DFT results

r2SCAN+rVV10 gives NaPb2ScCl8 (P2/m) a ΔE_hull of 53 meV atom⁻¹, a cohesive energy of 3.71 eV/atom, a theoretical density of 3.79 g/cm3 and a formation enthalpy with spin-orbit coupling of -1.823 eV/atom.
DFT (r2SCAN) gives Ca₄GeN₄ (P2₁/c) a ΔE_hull of 0.0 meV atom⁻¹, a cohesive energy of 4.48 eV/atom and a theoretical density of 3.47 g/cm3.